First-principles data

BiAlBr6 in R-3
functional: HSE06+BSE
median optical excitation energy: 4.957 eV

HfPtS3Te in P3m1, No. 156, +3% axial strain in the [0001] direction
functional: r2SCAN+rVV10
median optical excitation energy: 3.117 eV
E_strained − E_unstrained: 1.501 meV atom⁻¹
uniaxial stress σ (positive in tension): 0.739 GPa